First-principles data

crystal, space group, method, result
Bi1 Pd9 Ti2, "P4/mmm, no. 123", r²SCAN, elastic constant C11 241 GPa; elastic constant C12 146 GPa; elastic constant C13 131 GPa; elastic constant C33 231 GPa; elastic constant C44 62.0 GPa; elastic constant C66 94.0 GPa
Au1 In1 Se2, "P42/m, no. 84", r2SCAN+rVV10, elastic constant C11 20.5 GPa; elastic constant C12 15.6 GPa; elastic constant C13 6.2 GPa; elastic constant C33 53.7 GPa; elastic constant C44 3.0 GPa; elastic constant C66 13.5 GPa
Ir1 Pd3 Sn4, "Pm, no. 6", r²SCAN, elastic constant C46 -1.6 GPa
Mg2 Pd8 Pt3, "P-1, no. 2", r²SCAN, elastic constant C24 5.7 GPa; elastic constant C25 -12.7 GPa; elastic constant C26 22.6 GPa; elastic constant C34 -16.2 GPa; elastic constant C35 -9.9 GPa; elastic constant C36 -11.6 GPa